At the r2SCAN+U+rVV10 level, RbCaMn2I8 [#147] shows a total magnetic moment of 9.0 μB/formula unit. According to r2SCAN, SrMg3In [#139] has a magnetic moment of 0.00 μB per formula unit. At the r2SCAN level, Hg3Se2Cl2 [#199] shows a net moment per formula unit of 0.00 μB. According to r2SCAN+rVV10, LiVMoO6 [#146] has a net moment per formula unit of 0.00 μB.